First-principles data

[r²SCAN] Pt2HfIn (P63/mmc, No. 194): N(EF) = 0.46 per eV per atom
[r²SCAN] Sc5MnCo6 (Immm, No. 71): N(EF) = 0.41 per eV per atom
[r²SCAN] Ta3W2Mo3 (Immm, No. 71): N(EF) = 0.44 per eV per atom
[r²SCAN] YScZn (P63/mmc, No. 194): N(EF) = 0.24 per eV per atom
[r²SCAN] Y4MgAu5 (P4/mmm): N(EF) = 0.51 per eV per atom
[r²SCAN] RhZn2 (Cmcm): N(EF) = 0.21 per eV per atom
[r²SCAN] Zr3NiIrPdAl3 (P-6): N(EF) = 0.35 per eV per atom
[r2SCAN+rVV10] Ba2UCd2As4 (C2/m): N(EF) = 0.21 per eV per atom
[r²SCAN] NbRuRhAu (Pmmm, No. 47): N(EF) = 0.71 per eV per atom
[r²SCAN] Li3Pu3SnS8 (R-3m, No. 166): N(EF) = 0.22 per eV per atom
[r²SCAN] Dy2Ru3Ge5 (Ibam): N(EF) = 0.14 per eV per atom
[r²SCAN] La7In3N2 (Cmmm): N(EF) = 0.71 per eV per atom